1. monoclinic Ta₄ReTe₁₀ (Cm): r2SCAN-L (remark: doubtful: it includes the strain energy of another functional's geometry) enthalpy of formation -0.32 eV atom⁻¹